When Zr3GeP (Cm) (Cm order with 50% unlike pairs) is calculated with HSE06 (remark: doubtful: it includes the strain energy of another functional's geometry), the E$_{form}$ is -1.0 eV/atom.
When monoclinic ordered Ge$_{0.2}$Si$_{0.8}$C (Cm) is calculated with PET-OMat-S (machine-learned potential), the E$_{form}$ is -0.1 eV/atom.
We ran LDA on a freestanding sheet of monoclinic ScSb$_{3}$Se$_{4}$Te$_{2}$ (Pm) (number of layers: 1) (remark: doubtful: it includes the strain energy of another functional's geometry) and found that its E$_{form}$ is -0.5 eV/atom.
When monoclinic RbAgCdS$_{2}$ (P2/c) is calculated with r2SCAN, the E$_{form}$ is -0.8 eV/atom.
When Ti3AuN (Pm-3m) is calculated with r2SCAN, the E$_{form}$ is -1.1 eV/atom.
We ran r2SCAN+U on trigonal LiPbUCl$_{6}$ (P$\bar{3}$1c) and found that its E$_{form}$ is -1.9 eV/atom.
When rhombohedral Hf$_{3}$O (R32) is calculated with r2SCAN, the E$_{form}$ is -1.5 eV/atom.
When monoclinic Zr$_{2}$Pd$_{4}$Au$_{3}$ (C2/m) is calculated with r2SCAN, the E$_{form}$ is -0.7 eV/atom.
We ran r2SCAN on tetragonal Ni$_{6}$Ga$_{4}$AlIn (I4/mmm) and found that its E$_{form}$ is -0.4 eV/atom.
When KNa3Zn2Ge2 (Pm) is calculated with r2SCAN, the E$_{form}$ is -0.2 eV/atom.
We ran SevenNet-0 (machine-learned potential) on rhombohedral Mg2HfBiO6 (R3, No. 146) and found that its E$_{form}$ is -2.4 eV/atom.
When cubic Rb$_{4}$MoS$_{4}$ (P$\bar{4}$3m) is calculated with SevenNet-l3i5 (machine-learned potential), the E$_{form}$ is -1.0 eV/atom.